DFT results

Task: estimate the r2SCAN+U+rVV10 result for tetragonal Cs2WBr2Cl4 in I4/mmm.
Answer: average Bader volume per Cs atom 35.9 Å³, average Bader volume per W atom 13.4 Å³, average Bader volume per Br atom 35.7 Å³ and average Bader volume per Cl atom 30.8 Å³

Q: What does HSE give for rhombohedral Rb7InGe8Te12 in R3?
A: The calculated band gap E_g is 1.90 eV.

Task: estimate the r²SCAN result for triclinic platinum monoboride in P-1.
Answer: stiffness coefficient c24 14.7 GPa, stiffness coefficient c25 -34.8 GPa, stiffness coefficient c26 83.5 GPa, stiffness coefficient c34 30.8 GPa, stiffness coefficient c35 -40.3 GPa and stiffness coefficient c36 86.0 GPa

Q: What does r²SCAN give for tetragonal Ca2Rh4PdAs3 in P-4m2?
A: The formation energy is -0.75 eV atom⁻¹.

Q: What does MACE-MPA-0 (machine-learned potential) give for cubic Sc2Nb2O7 in Fd-3m?
A: The formation energy is -2.96 eV atom⁻¹.

Task: estimate the r2SCAN+rVV10 result for monoclinic RbKGeSe2S in C2/m.
Answer: convex hull distance ΔE_hull 2 meV/atom, cohesive energy 3.43 eV atom⁻¹ and crystal density 3.48 g cm⁻³

Task: estimate the r2SCAN+rVV10 result for triclinic C22H24Eu2O16 in P-1.
Answer: volume per atom 9.7 Å3/atom

Task: estimate the GGA-PBEsol result for cubic VFeCoZn in F-43m.
Answer: min. optical phonon freq. at Γ (imag. as negative) 224.2 cm⁻¹

Task: estimate the r²SCAN result for orthorhombic Ta4W3Rh in Pmmm.
Answer: calculated band gap with SOC 0.00 eV

Task: estimate the r2SCAN+rVV10 result for β-Lu2Si2O7(010) covered by hexagonal Ti(10-11), coincidence cell 4 (remark: this method failed a lab check: work of separation).
Answer: work of interfacial separation 1.79 J m⁻²

Task: estimate the r2SCAN+rVV10 result for triclinic NiPS4 in P-1.
Answer: centroid of the Ni-projected phonon DOS 216 cm⁻¹, centroid of the P-projected phonon DOS 397 cm⁻¹ and centroid of the S-projected phonon DOS 246 cm⁻¹

Task: estimate the r²SCAN result for rhombohedral K3TeO3F3 in R3 ((0001)-plane biaxial strain: +3%, cell clamped out of plane).
Answer: avg. in-plane stress (+ = tension) 2.587 GPa

Task: estimate the r²SCAN result for orthorhombic CaAu4In in Cmcm.
Answer: calcium electric field gradient (V_zz) 1.11 ×10²¹ V/m², quadrupole asymmetry parameter for calcium 0.37, absolute value of eQV_zz/h at the calcium nucleus 1.09 MHz, highest nuclear quadrupole resonance frequency of calcium 0.231 MHz, indium electric field gradient (V_zz) -9.34 ×10²¹ V/m² and quadrupole asymmetry parameter for indium 0.94

Task: estimate the r2SCAN + spin-orbit coupling result for tetragonal FeNi12Sb3 in P4/mmm.
Answer: magnetization due to electron spin 0.37 T

Q: What does r2SCAN+rVV10 give for monoclinic In2USnTe4 in P2/m?
A: The tin electric field gradient (V_zz) is 3.84 ×10²¹ V/m² and the quadrupole asymmetry parameter for tin is 0.05.

Task: estimate the r²SCAN result for rhombohedral Ir4As4TeSe3 in R3.
Answer: min. optical phonon freq. at Γ (imag. as negative) 114.6 cm⁻¹

Task: estimate the r²SCAN result for tetragonal Ce3W2N6 in I4/mmm.
Answer: net magnetization 0.00 μ_B/atom

Q: What does r²SCAN give for tetragonal MnPd4In3 in P4/mmm?
A: The In 5p PDOS per atom integrated over occupied states is 2.2 and the centre of gravity of the occupied In 5p states with respect to the Fermi energy is -3.72 eV.

Task: estimate the r2SCAN shifted to the HSE06 gap + spin-orbit coupling result for monoclinic Pb2(PO4)I in P21/c.
Answer: E_onset (direct absorption, α = 1/μm) 3.35 eV, calculated E_onset − E_g 0.13 eV, E_onset (direct absorption, α = 10/μm) 3.58 eV, absorption coefficient at 589 nm from direct transitions 0.00 per μm and ideal solar cell efficiency for a 0.5 μm thick absorber with direct absorption only 2.0 %

Task: estimate the r²SCAN result for monoclinic Sn2Ta2O7 in P21/c.
Answer: net magnetization 0.00 μ_B/atom

Q: What does r²SCAN give for trigonal CsTi6O6N3 in P-31m?
A: The crystal density is 4.18 g cm⁻³, the energy above the convex hull of competing phases is 21 meV/atom, the cohesive energy is 6.42 eV atom⁻¹ and the DOS(E_F) is 0.45 per eV per atom.

Task: estimate the HSE06 + spin-orbit coupling result for the MgSTe (43.75% Te)/HgMgSe (31.25% Hg) interface grown on ZnTe(001).
Answer: conduction band lineup (second layer measured from the first layer) -1.260 eV, valence band lineup (first layer measured from the second layer) 0.193 eV, calculated band gap of the first layer 2.927 eV and calculated band gap of the second layer 1.861 eV

Q: What does r2SCAN+U give for the orthorhombic Ni3O4 (2 0 1) surface in Cmmm?
A: The valence band maximum below the vacuum level is 5.87 eV.

Q: What does r2SCAN+rVV10 with HSE06 band edges give for Cu vacancy in CuC3NH4I in P-1?
A: The number of unpaired electrons per defect of charge 0 is 1 and the number of unpaired electrons per defect of charge -1 is 0.00.

Task: estimate the r²SCAN result for the tetragonal Tb5Tl3 (3 2 1) surface in I4/mcm.
Answer: surface energy per unit area 1.09 J m⁻²

Q: What does MACE-MPA-0 (machine-learned potential) give for Nb5Mo in P4/mmm?
A: The single-crystal elastic constant C11 is 310.0 GPa, the single-crystal elastic constant C12 is 131.2 GPa, the single-crystal elastic constant C13 is 124.2 GPa, the single-crystal elastic constant C33 is 297.9 GPa and the single-crystal elastic constant C44 is -2.75 GPa.

Task: estimate the PBEsol+DMFT result for tetragonal CrGeO4 in P-421m.
Answer: largest screened d-shell local moment in the paramagnetic phase 1.992 Bohr magnetons and maximum instantaneous local moment of a d shell 2.361 Bohr magnetons

Q: What does r2SCAN+rVV10 with HSE06 band edges give for tetragonal BaTiO3(110) on top of rhombohedral Bi2Se3(0001)?
A: The valence band lineup (film measured from the substrate) is -1.07 eV.

Q: What does r²SCAN give for SrZnTe2 in P21/m?
A: The volume per atom is 33.5 Å3/atom.

Task: estimate the r²SCAN result for the 193Ir nuclear gamma resonance (NGR) spectrum of orthorhombic Ca2Ir3In9 in Cmcm.
Answer: ⟨δ⟩ relative to Ir metal -0.85 mm/s

Task: estimate the r²SCAN result for TiRu5Ga4 in P4/mmm.
Answer: reflectance at 450 nm 47 %, reflectance at 550 nm 43 %, reflectance at 633 nm 37 % and reflectance at 650 nm 38 %

Q: What does r2SCAN+rVV10 give for triclinic C4H6CdClN3O3S in P-1?
A: The stiffness coefficient c44 is 16.0 GPa, the stiffness coefficient c55 is 25.7 GPa, the stiffness coefficient c66 is 13.4 GPa, the stiffness coefficient c14 is -2.3 GPa, the stiffness coefficient c15 is 13.6 GPa and the stiffness coefficient c16 is -0.9 GPa.